DFT results

crystal & space group & case & functional & result & experiment \\
\hline
CuCoTi$_2$ & #225 & - & r²SCAN & hull distance 60 meV per atom; cohesive energy 4.71 eV per atom; DOS at E$_F$ 0.44 per eV per atom; bare Sommerfeld coefficient 4.16 mJ/(mol K²); crystal density 6.52 g/cc & - \\
ScNiS$_2$ & #156 & - & r²SCAN & hull distance 80 meV per atom; cohesive energy 5.08 eV per atom; DOS at E$_F$ 0.54 per eV per atom; bare Sommerfeld coefficient 5.12 mJ/(mol K²); crystal density 4.06 g/cc & - \\
ScY$_4$Te$_5$ & #139 & - & r2SCAN+rVV10 & hull distance 46 meV per atom; cohesive energy 4.90 eV per atom; DOS at E$_F$ 0.46 per eV per atom; bare Sommerfeld coefficient 10.8 mJ/(mol K²); crystal density 6.11 g/cc; spin-orbit-corrected formation energy per atom -1.480 eV per atom & - \\
Al$_3$Ag & #63 & - & r²SCAN & wavenumber of the lowest-lying optical phonon at the Brillouin zone centre (negative if imaginary) 73.38 cm^-1; α$_V$/3 (300 K) 18.41 ppm/K; overall Grueneisen parameter (T = 300 K) 2.215; C$_P$(T = 300 K) 96.92 J/(mol K); entropy S at T = 298.15 K 127.56 J/(mol K) & - \\
Mg2In2Bi3 & P-1 & - & r2SCAN+rVV10 & hull distance 88 meV per atom; cohesive energy 2.45 eV per atom; DOS at E$_F$ 0.27 per eV per atom; bare Sommerfeld coefficient 4.41 mJ/(mol K²); crystal density 7.38 g/cc; spin-orbit-corrected formation energy per atom -0.069 eV per atom & - \\
Sc3SnN2 & P63/mmc & - & r²SCAN & hull distance 6 meV per atom; cohesive energy 5.83 eV per atom; DOS at E$_F$ 0.21 per eV per atom; bare Sommerfeld coefficient 3.00 mJ/(mol K²); crystal density 5.20 g/cc; spin-orbit-corrected formation energy per atom -1.679 eV per atom & - \\
BiPbPd$_2$ & #8 & - & r²SCAN & hull distance 15 meV per atom; cohesive energy 3.60 eV per atom; DOS at E$_F$ 0.34 per eV per atom; bare Sommerfeld coefficient 3.24 mJ/(mol K²); crystal density 12.34 g/cc; spin-orbit-corrected formation energy per atom -0.226 eV per atom & - \\
Pd3InAs3 & Pm & - & PET-MAD, harmonic, on a structure that the potential relaxed and DFT didn't & upper-to-lower edge frequency ratio of the lowest phonon band gap (machine-learning potential, 1 if no gap) 1; vibrational zero-point energy calculated with a machine learning force field 28.3 meV per atom; vibrational contribution to the entropy at T = 298 K (ML potential) 252.0 J/(mol K) & - \\
AlSiTe$_3$ & #162 & - & PBEsol, harmonic & top-to-bottom frequency ratio of the lowest-lying gap in the PBEsol phonon spectrum (1 when there is no gap) 1.27; PBEsol zero-point energy 31.3 meV per atom; phonon entropy at 298 K calculated with the PBEsol functional 186.5 J/(mol K) & - \\
YLa$_2$CaSb$_4$ & #10 & - & r2SCAN+rVV10 & hull distance 66 meV per atom; cohesive energy 4.59 eV per atom; DOS at E$_F$ 0.50 per eV per atom; bare Sommerfeld coefficient 9.36 mJ/(mol K²); crystal density 5.66 g/cc; spin-orbit-corrected formation energy per atom -1.327 eV per atom & - \\
ZrCo2P2 & P-3m1 & at 4.5 GPa & PBEsol+DMFT & linear specific heat coefficient γ 13.325 mJ/(mol K²) & - \\
IrNi$_3$Zr$_4$ & #25 & - & r²SCAN & hull distance 9 meV per atom; cohesive energy 6.06 eV per atom; DOS at E$_F$ 0.67 per eV per atom; bare Sommerfeld coefficient 12.64 mJ/(mol K²); crystal density 8.90 g/cc; spin-orbit-corrected formation energy per atom -0.583 eV per atom & - \\
CoYB$_4$ & #139 & - & r²SCAN & hull distance 0.0 meV per atom; DOS at E$_F$ 0.22 per eV per atom; bare Sommerfeld coefficient 3.12 mJ/(mol K²); crystal density 5.32 g/cc & - \\
InTi$_3$N & #63 & - & r²SCAN & hull distance 0.0 meV per atom; cohesive energy 5.25 eV per atom; DOS at E$_F$ 0.66 per eV per atom; bare Sommerfeld coefficient 7.85 mJ/(mol K²); crystal density 6.03 g/cc & InTi3N (cubic, Pm-3m): density = 6.15 g/cm³ (X-ray density) \\
ordered NbW$_{0.5}$Mo$_{0.5}$ & #216 & - & r²SCAN & hull distance 25 meV per atom; cohesive energy 6.69 eV per atom; DOS at E$_F$ 0.58 per eV per atom; bare Sommerfeld coefficient 2.76 mJ/(mol K²); crystal density 11.58 g/cc; spin-orbit-corrected formation energy per atom -0.064 eV per atom & - \\
C$_6$H$_8$FeN$_{10}$O$_2$S$_2$ & #15 & - & r2SCAN+rVV10 & hull distance 338 meV per atom; cohesive energy 4.52 eV per atom; DOS at E$_F$ 0.10 per eV per atom; bare Sommerfeld coefficient 7.0 mJ/(mol K²); crystal density 1.78 g/cc & - \\
Al$_8$Si$_{15}$As$_9$ & #115 & - & r2SCAN, quasi-harmonic to first order, at constant pressure, with the electrons' part, if any & r2SCAN-calculated heat capacity Cp at 300 K 678 J/(mol K) & - \\
layered MoLiO$_2$ & #166 & - & PBEsol+DMFT & linear specific heat coefficient γ 2.568 mJ/(mol K²) & - \\
FeLa$_2$Ba & #160 & - & PBEsol+DMFT & linear specific heat coefficient γ 14.940 mJ/(mol K²) & - \\
Al$_2$GaC & #194 & - & r²SCAN & hull distance 80 meV per atom; cohesive energy 4.46 eV per atom; DOS at E$_F$ 0.15 per eV per atom; bare Sommerfeld coefficient 1.40 mJ/(mol K²); crystal density 4.22 g/cc & - \\
Y4GaSnN & Cmcm & - & r²SCAN & hull distance 54 meV per atom; cohesive energy 4.97 eV per atom; DOS at E$_F$ 0.10 per eV per atom; bare Sommerfeld coefficient 1.68 mJ/(mol K²); crystal density 5.44 g/cc; spin-orbit-corrected formation energy per atom -1.065 eV per atom & - \\
CePdAl & P-62m & - & r²SCAN & cohesive energy 4.69 eV per atom; DOS at E$_F$ 1.30 per eV per atom; bare Sommerfeld coefficient 9.18 mJ/(mol K²); crystal density 7.18 g/cc & Sommerfeld coefficient = 249.9 mJ/(mol K²) (single crystal, zero field, 4f contribution, fit below Néel temperature with gapped spin-wave term, heat-pulse specific heat) \\
RhNiCoNb & #47 & - & r²SCAN & hull distance 19 meV per atom; cohesive energy 5.60 eV per atom; DOS at E$_F$ 0.31 per eV per atom; bare Sommerfeld coefficient 2.96 mJ/(mol K²); crystal density 10.09 g/cc & - \\
GaPtY$_2$ & #11 & - & r²SCAN & hull distance 28 meV per atom; cohesive energy 5.22 eV per atom; DOS at E$_F$ 0.70 per eV per atom; bare Sommerfeld coefficient 6.64 mJ/(mol K²); crystal density 8.01 g/cc; spin-orbit-corrected formation energy per atom -1.024 eV per atom & - \\